DFT results

Ra2HfSnO6 [Fm-3m] / DFT-r2SCAN / Vzz at the Ra nucleus: 0.00 ×10²¹ V/m² / Vzz at the Hf nucleus: 0.00 ×10²¹ V/m² / Vzz at the Sn nucleus: 0.00 ×10²¹ V/m² / Vzz at the O nucleus: 6.27 ×10²¹ V/m² / quadrupole asymmetry parameter for oxygen: 0.00 / magnitude of the O quadrupole coupling constant: 3.88 MHz
TiTa2Pt [P42/mmc] / DFT-r2SCAN / Vzz at the Ti nucleus: 1.92 ×10²¹ V/m² / quadrupole asymmetry parameter for titanium: 0.00 / magnitude of the Ti quadrupole coupling constant: 11.5 MHz / highest ν_NQR(Ti): 2.46 MHz / Vzz at the Ta nucleus: 14.5 ×10²¹ V/m² / quadrupole asymmetry parameter for tantalum: 0.41
MnCuGaAl [Pmmm] / DFT-r2SCAN / Vzz at the Al nucleus: 1.44 ×10²¹ V/m² / quadrupole asymmetry parameter for aluminum: 0.65 / magnitude of the Al quadrupole coupling constant: 5.12 MHz / highest ν_NQR(Al): 1.44 MHz
SrAs [Pbca] / r²SCAN+rVV10 / Vzz at the Sr nucleus: 5.07 ×10²¹ V/m² / quadrupole asymmetry parameter for strontium: 0.09 / magnitude of the Sr quadrupole coupling constant: 37.4 MHz / highest ν_NQR(Sr): 6.22 MHz / Vzz at the As nucleus: 29.0 ×10²¹ V/m² / quadrupole asymmetry parameter for arsenic: 0.05
CaAc2ZrO6 [P21/c] / DFT-r2SCAN / Vzz at the Zr nucleus: 2.31 ×10²¹ V/m² / quadrupole asymmetry parameter for zirconium: 0.90 / magnitude of the Zr quadrupole coupling constant: 9.81 MHz / highest ν_NQR(Zr): 2.64 MHz
BiSnSbO6 [P-31c] / DFT-r2SCAN / Vzz at the Sb nucleus: 4.81 ×10²¹ V/m² / quadrupole asymmetry parameter for antimony: 0.00 / magnitude of the Sb quadrupole coupling constant: 63.2 MHz / highest ν_NQR(Sb): 19.0 MHz / Vzz at the O nucleus: -9.34 ×10²¹ V/m² / quadrupole asymmetry parameter for oxygen: 0.45
Fr3MoS4 [Pmmn] / r²SCAN+rVV10 / Vzz at the Mo nucleus: 3.04 ×10²¹ V/m² / quadrupole asymmetry parameter for molybdenum: 0.93 / magnitude of the Mo quadrupole coupling constant: 1.62 MHz / highest ν_NQR(Mo): 0.433 MHz
YCo3ZnB [P6/mmm] / DFT-r2SCAN / Vzz at the Co nucleus: 2.90 ×10²¹ V/m² / quadrupole asymmetry parameter for cobalt: 0.67 / magnitude of the Co quadrupole coupling constant: 29.5 MHz / highest ν_NQR(Co): 6.02 MHz / Vzz at the Zn nucleus: -4.96 ×10²¹ V/m² / quadrupole asymmetry parameter for zinc: 0.00
SrHBr3 [Pna21] / r²SCAN+rVV10 / Vzz at the Sr nucleus: 1.94 ×10²¹ V/m² / quadrupole asymmetry parameter for strontium: 0.89 / magnitude of the Sr quadrupole coupling constant: 14.3 MHz / highest ν_NQR(Sr): 2.23 MHz / Vzz at the H nucleus: 1.12 ×10²¹ V/m² / quadrupole asymmetry parameter for hydrogen: 0.00
CaPdPtAl5 [Imm2] / DFT-r2SCAN / Vzz at the Ca nucleus: 3.42 ×10²¹ V/m² / quadrupole asymmetry parameter for calcium: 0.24 / magnitude of the Ca quadrupole coupling constant: 3.37 MHz / highest ν_NQR(Ca): 0.719 MHz / Vzz at the Pd nucleus: -1.52 ×10²¹ V/m² / quadrupole asymmetry parameter for palladium: 0.93
Ni3As2 [Ibam] / DFT-r2SCAN / Vzz at the As nucleus: 6.28 ×10²¹ V/m² / quadrupole asymmetry parameter for arsenic: 0.19 / magnitude of the As quadrupole coupling constant: 47.2 MHz / highest ν_NQR(As): 23.7 MHz
VCr3Al2 [P4mm] / DFT-r2SCAN / Vzz at the V nucleus: 2.12 ×10²¹ V/m² / quadrupole asymmetry parameter for vanadium: 0.00 / magnitude of the V quadrupole coupling constant: 2.67 MHz / highest ν_NQR(V): 0.572 MHz